First-principles data

Calculations on n-type carriers in triclinic C$_{10}$H$_{18}$CaO$_{5}$ (space group P-1) with r2SCAN + SOC (remark: The electrons are so heavy that they may hop rather than move in bands, which the calculation assumes) yield a Seebeck coefficient (1e+18 cm⁻³ doping, 900 K) of -771 μV K⁻¹, a Seebeck coefficient (1e+19 cm⁻³ doping, 900 K) of -573 μV K⁻¹, a Seebeck coefficient (1e+20 cm⁻³ doping, 900 K) of -374 μV K⁻¹ and a Seebeck coefficient (1e+21 cm⁻³ doping, 900 K) of -171 μV K⁻¹.
Calculations on rhombohedral Ag$_{2}$BaCa$_{2}$Sn$_{2}$ (space group R-3m) with r2SCAN meta-GGA yield a ρ × λ (worst axis) of 208 ×10⁻¹⁶ Ω m².
Calculations on KCuTe (space group P-6m2) with r2SCAN+rVV10 yield an average electron effective mass of 0.20 m_0.
With r2SCAN+rVV10, we obtain for monoclinic AsSbSr (space group Cm) a free-carrier plasma frequency of 1.01 eV, a root mean square (RMS) electron velocity on the Fermi surface of 2.56 ×10⁵ m/s, a figure of merit ρ$_{0λ}$ of 145 ×10⁻¹⁶ Ω m², a lowest plasma frequency ω$_{p}$ of 0.85 eV, a Drude plasma energy (maximum over directions) of 1.26 eV and a figure of merit ρλ along the optimal transport axis of 108 ×10⁻¹⁶ Ω m².
Calculations on a randomly mixed alloy of (Sr$_{0.875}$Ca$_{0.125}$)$_{2}$SiO$_{4}$ (space group P2$_{1}$/c) with HSE06 hybrid DFT yield a theoretical band gap including spin-orbit coupling of 6.33 eV and a theoretical bowing parameter b of the energy gap of 0.68 eV.
Calculations on hexagonal barium aluminate (space group P6$_{3}$22) with r2SCAN meta-GGA yield a minimum optical phonon frequency ω$_{min}$ at the Γ point (imaginary modes negative) of 61.31 cm-1.
With GGA-PBEsol, we obtain for tetragonal MnNSSc (space group P4/mmm) (remark: without LO-TO splitting) a highest phonon wavenumber at q = 0 (without LO–TO splitting) of 426 cm-1.
With r2SCAN+rVV10, we obtain for Na3MgIn3I8 (space group R-3m) a first-neighbor distance r(Mg–I) of 2.97 angstrom, a first-neighbor distance r(Na–I) of 3.18 angstrom and a first-neighbor distance r(In–I) of 3.44 angstrom.
Calculations on tetragonal B$_{2}$BeRh$_{5}$Sc$_{2}$ (space group P4/mbm) with r2SCAN meta-GGA yield a Re ε$_{r}$ at 633 nm wavelength of 5.4 and an imaginary permittivity ε″ at 633 nm of 19.
With HSE06+D3(BJ), we obtain for HfNb2Se6 (space group P-31m) a N(E) within ~0.2 eV of E$_{F}$ of 0.386 states/eV per atom, a Hill shear modulus of 41.89 GPa, a Hill Young's modulus E$_{H}$ of 99.40 GPa, an elastic stiffness c11 of 149.6 GPa, an elastic stiffness c12 of 30.21 GPa and an elastic stiffness c13 of 15.29 GPa.
Calculations on Cr2AsP (space group Pmmn) with r2SCAN meta-GGA yield a density of electronic states at ε$_{F}$ of 0.37 per eV per atom.
Calculations on BaMgMnTe3 (space group Cmcm) with HSE06 hybrid DFT yield a theoretical energy gap of 2.0 eV.
With r2SCAN shifted to the HSE06 gap, we obtain for monoclinic BiO$_{6}$RuSr$_{2}$ (space group P2$_{1}$/c) a theoretical energy difference ΔE (absorption onset minus band gap) of 0.08 eV, a lowest photon energy with direct absorption coefficient α$_{dir}$ ≥ 10 μm⁻¹ of 1.72 eV, a direct optical absorption coefficient α at λ = 589 nm of 24 per μm and an ideal solar conversion efficiency of a 0.5 micron thick PV cell without phonon-assisted absorption of 31.0 %.
Calculations on electrons in RbNaMgP2O7 (space group Cmc21) with HSE06 + SOC yield a peak relaxation-time-normalized power factor at 600 K of 8.6 ×10¹⁰ W/(m K² s) and a peak relaxation-time-normalized power factor at 900 K of 16 ×10¹⁰ W/(m K² s).
With r2SCAN meta-GGA, we obtain for tetragonal Nb$_{5}$Sb$_{4}$ (space group I4/m) an ω$_{p}$ (E ∥ a) of 2.6 eV and a Drude plasma energy ħω_p in the c direction of 3.0 eV.
Calculations on tetragonal Fe$_{4}$Ge$_{2}$Yb (space group P4$_{2}$/mnm) with r2SCAN meta-GGA yield an unscreened Drude ħω_p of 3.55 eV, a lowest principal unscreened plasma frequency of 3.24 eV, a −ε′/ε″ (633 nm) of 0.19, a solar-weighted absorptance of an optically thick sample of 41 %, a daylight transmittance of a 10 nm film of 32 % and a mean interband ε″ (800–2500 nm) of 40.
With r2SCAN meta-GGA, we obtain for rhombohedral BInPt$_{3}$ (space group R-3m) an In-site V$_{zz}$ of 7.34 ×10²¹ V/m², an EFG asymmetry parameter η at the In site of 0.00, an In quadrupolar coupling magnitude of 137 MHz, a highest-frequency In NQR line of 22.8 MHz, a B-site V$_{zz}$ of -0.71 ×10²¹ V/m² and an EFG asymmetry parameter η at the B site of 0.00.
Calculations on Sr2CoF6 (space group P21/c) with r2SCAN+U yield a rigidity modulus of 22.3 GPa, a modulus of elasticity in tension of 57.2 GPa, a Poisson ratio (ν) of 0.28, a density ρ of 4.37 g/cc, a bulk modulus (K) of 37.0 GPa and an A^U of 1.6.
Calculations on YAuSi2 (space group P21/m) with r2SCAN meta-GGA yield a σ$_{abs}$/V for a small spherical nanoparticle in water at λ = 400–700 nm of 12 μm²/μm³ and a σ$_{abs}$/V for a small spherical nanoparticle in water at λ = 700–1350 nm of 4.4 μm²/μm³.
Calculations on MnAl12 (space group Im-3) with r2SCAN meta-GGA yield a bulk modulus B of 82 GPa.
With r2SCAN meta-GGA, we obtain for orthorhombic gadolinium indate (300 K) a median phonon mean free path for heat conduction of 2.9 nm, a median group velocity v$_{g}$ of the heat carriers of 2.3 km s⁻¹ and a κ-weighted median phonon relaxation time of 1.4 ps.
Calculations on orthorhombic RuSiZr (space group Pnma) with r2SCAN meta-GGA yield an imaginary part of the interband dielectric function at 3 eV of 16 and an imaginary part of the interband dielectric function at 5 eV of 11.
With HSE06 hybrid DFT, we obtain for monoclinic Co$_{2}$CrO$_{5}$ (space group C2/c) a theoretical minimum direct band gap of 1.53 eV.
With r2SCAN meta-GGA, we obtain for wurtzite MgO (space group P63mc) a rigidity modulus of 48 GPa and a modulus of elasticity in tension of 126 GPa. Experimentally, MgO (Fm-3m) has a shear modulus of 131 GPa. Experimentally, MgO (cubic, Fm-3m) has a Young's modulus of 320 GPa.
Calculations on trigonal HfO$_{6}$RaTe (space group P-31c) with r2SCAN meta-GGA yield an E_above_hull of 0.0 meV per atom, an E$_{coh}$ per atom of 5.55 eV per atom, a density ρ of 6.94 g/cc and an E$_{form}$ (SOC) of -2.525 eV per atom.
With r2SCAN meta-GGA, we obtain for orthorhombic scandium monogermanide (space group Pnma) a theoretical energy gap of 0.0 eV.
With r2SCAN meta-GGA, we obtain for MgTa5Ir6 (space group Immm) a L* of 80, an a* (CIELAB colour) of 1, a CIE 1976 b* coordinate of 2 and a colour coordinate C* (CIELAB) of 2.
With r2SCAN meta-GGA, we obtain for cubic Cs$_{2}$F$_{6}$RbTl (space group Fm-3m) an electron occupation of the 6p subshell per thallium atom of 0.6, an occupied Tl 6p band center relative to the valence band maximum of -2.26 eV, an electron occupation of the 2p subshell per fluorine atom of 5.7 and an occupied F 2p band center relative to the valence band maximum of -1.14 eV.
With HSE06+D3(BJ), we obtain for Ga2BiSbSe4Te2 (space group Cm) (on the lattice of In2BiSbSe4Te2) a theoretical minimum direct band gap of 0.469 eV.
Calculations on a C-for-N substitution (next to 1 Al and 3 Ga) in tetragonal Al$_{2}$Ga$_{5}$InN$_{8}$ (space group P-4m2) (site fraction 1/16) with HSE06 hybrid DFT (remark: doubtful: the cell isn't fully relaxed) yield a substitutional energy of 4.3 eV.
Calculations on orthorhombic AlHfSi (space group Cmcm) with r2SCAN meta-GGA yield a reflectivity for light of wavelength 450 nm of 54 %, a reflectivity for light of wavelength 550 nm of 54 %, a reflectivity for light of wavelength 633 nm of 53 % and a reflectivity for light of wavelength 650 nm of 52 %.
Calculations on Ca on Y's site in YAgBr2Cl2 (space group Cmmm) with the study of a defect (r2SCAN, against HSE06's band edges) yield a defect formation energy for a midgap Fermi level, minimized over the allowed atomic chemical potentials of -0.26 eV.